First-principles data

crystal & symmetry & system & theory & remark & result \\
\hline
alpha-AuSe & C2/m & electrons & r2SCAN with spin–orbit coupling & The undoped crystal's own electrons and holes change the coefficient by 10 μV/K or more up to 10²⁰ per cm³ at 300 K, up to 10²¹ at 600 K and up to 10²¹ at 900 K, and the second set's often at heavier doping and lower temperature too. Those values hang on the overlap, and on giving electrons and holes the same relaxation time. r2SCAN can close a real gap. HSE06 gives these bands no gap & highest power factor over relaxation time (300 K) 2.6 ×10¹⁰ W/(m K² s); highest power factor over relaxation time (600 K) 8.2 ×10¹⁰ W/(m K² s); highest power factor over relaxation time (900 K) 15 ×10¹⁰ W/(m K² s) \\
monoclinic GaCa$_2$GeP & P2$_1$/m & positive charge carriers (holes) & r2SCAN with spin–orbit coupling & The undoped crystal's own electrons and holes change the coefficient by 10 μV/K or more up to 10¹⁹ per cm³ at 300 K, up to 10¹⁹ at 600 K and up to 10²⁰ at 900 K, and the second set's often at heavier doping and lower temperature too. Those values hang on the gap, and on giving electrons and holes the same relaxation time. r2SCAN usually makes a gap too narrow. HSE06 gives these bands a gap of 0.34 eV & highest power factor over relaxation time (with a coefficient of at least 100 microvolt per K, 600 K) 9.9 ×10¹⁰ W/(m K² s); highest power factor over relaxation time (with a coefficient of at least 100 microvolt per K, 900 K) 15 ×10¹⁰ W/(m K² s) \\
orthorhombic La$_2$NCl$_3$ & Ibam & conduction electrons & HSE06 with spin–orbit coupling & - & highest power factor over relaxation time (300 K) 11 ×10¹⁰ W/(m K² s); highest power factor over relaxation time (600 K) 26 ×10¹⁰ W/(m K² s); highest power factor over relaxation time (900 K) 36 ×10¹⁰ W/(m K² s) \\
InI & Cmcm & holes & r2SCAN with spin–orbit coupling & - & highest power factor over relaxation time (300 K) 8.0 ×10¹⁰ W/(m K² s); highest power factor over relaxation time (600 K) 23 ×10¹⁰ W/(m K² s); highest power factor over relaxation time (900 K) 38 ×10¹⁰ W/(m K² s) \\
tetragonal La$_2$H$_5$ & I4$_1$/amd & conduction electrons & HSE06 with spin–orbit coupling & - & highest power factor over relaxation time (300 K) 0.47 ×10¹⁰ W/(m K² s); highest power factor over relaxation time (600 K) 1.9 ×10¹⁰ W/(m K² s); highest power factor over relaxation time (900 K) 3.5 ×10¹⁰ W/(m K² s) \\
Ba3Nb6Si4O26 & P-62m & electrons & HSE06 with spin–orbit coupling & - & highest power factor over relaxation time (300 K) 15 ×10¹⁰ W/(m K² s); highest power factor over relaxation time (600 K) 23 ×10¹⁰ W/(m K² s); highest power factor over relaxation time (900 K) 32 ×10¹⁰ W/(m K² s) \\
β-Zn$_2$BaAs$_2$ & - & conduction electrons & HSE06 with spin–orbit coupling & - & highest power factor over relaxation time (300 K) 3.1 ×10¹⁰ W/(m K² s); highest power factor over relaxation time (600 K) 8.2 ×10¹⁰ W/(m K² s); highest power factor over relaxation time (900 K) 17 ×10¹⁰ W/(m K² s) \\
TlBa2(OH)7 & C2/c & electrons & HSE06 with spin–orbit coupling & - & highest power factor over relaxation time (300 K) 2.9 ×10¹⁰ W/(m K² s); highest power factor over relaxation time (600 K) 8.1 ×10¹⁰ W/(m K² s); highest power factor over relaxation time (900 K) 14 ×10¹⁰ W/(m K² s) \\
α-UO$_4$H$_2$ & - & positive charge carriers (holes) & r2SCAN with spin–orbit coupling & - & highest power factor over relaxation time (300 K) 7.7 ×10¹⁰ W/(m K² s); highest power factor over relaxation time (600 K) 24 ×10¹⁰ W/(m K² s); highest power factor over relaxation time (900 K) 36 ×10¹⁰ W/(m K² s) \\
monoclinic BeAs$_2$ & P2$_1$/c & positive charge carriers (holes) & HSE06 with spin–orbit coupling & - & highest power factor over relaxation time (300 K) 10 ×10¹⁰ W/(m K² s); highest power factor over relaxation time (600 K) 22 ×10¹⁰ W/(m K² s); highest power factor over relaxation time (900 K) 35 ×10¹⁰ W/(m K² s) \\
BiPdSbO6 & P312 & electrons & HSE06 with spin–orbit coupling & - & highest power factor over relaxation time (with a coefficient of at least 100 microvolt per K, 300 K) 2.8 ×10¹⁰ W/(m K² s); highest power factor over relaxation time (with a coefficient of at least 100 microvolt per K, 600 K) 7.7 ×10¹⁰ W/(m K² s); highest power factor over relaxation time (with a coefficient of at least 100 microvolt per K, 900 K) 20 ×10¹⁰ W/(m K² s) \\
tetragonal Th$_2$N$_2$Te & I4/mmm & positive charge carriers (holes) & r2SCAN with spin–orbit coupling & - & highest power factor over relaxation time (with a coefficient of at least 100 microvolt per K, 300 K) 3.1 ×10¹⁰ W/(m K² s); highest power factor over relaxation time (with a coefficient of at least 100 microvolt per K, 600 K) 21 ×10¹⁰ W/(m K² s) \\
tetragonal Bi$_2$HoO$_4$Cl & P4/mmm & conduction electrons & r2SCAN with spin–orbit coupling & - & highest power factor over relaxation time (300 K) 2.4 ×10¹⁰ W/(m K² s); highest power factor over relaxation time (600 K) 6.6 ×10¹⁰ W/(m K² s); highest power factor over relaxation time (900 K) 12 ×10¹⁰ W/(m K² s) \\
rhombohedral SnS$_2$ & R$\bar{3}$m & positive charge carriers (holes) & r2SCAN with spin–orbit coupling & - & highest power factor over relaxation time (300 K) 34 ×10¹⁰ W/(m K² s); highest power factor over relaxation time (600 K) 67 ×10¹⁰ W/(m K² s); highest power factor over relaxation time (900 K) 93 ×10¹⁰ W/(m K² s) \\
hexagonal AuBaP & P6$_3$/mmc & conduction electrons & r2SCAN with spin–orbit coupling & The undoped crystal's own electrons and holes change the coefficient by 10 μV/K or more up to 10²⁰ per cm³ at 300 K, up to 10²⁰ at 600 K and up to 10²¹ at 900 K, and the second set's often at heavier doping and lower temperature too. Those values hang on the overlap, and on giving electrons and holes the same relaxation time. r2SCAN can close a real gap & highest power factor over relaxation time (300 K) 6.5 ×10¹⁰ W/(m K² s); highest power factor over relaxation time (600 K) 21 ×10¹⁰ W/(m K² s); highest power factor over relaxation time (900 K) 36 ×10¹⁰ W/(m K² s) \\
NaSmTe2 & R-3m & holes & r2SCAN with spin–orbit coupling & The undoped crystal's own electrons and holes change the coefficient by 10 μV/K or more up to 10¹⁸ per cm³ at 900 K, and the second set's often at heavier doping and lower temperature too. Those values hang on the gap, and on giving electrons and holes the same relaxation time. r2SCAN usually makes a gap too narrow. In the DFT code and without spin-orbit coupling, HSE06 gives these bands a gap of 1.72 eV & highest power factor over relaxation time (with a coefficient of at least 100 microvolt per K, 300 K) 6.0 ×10¹⁰ W/(m K² s) \\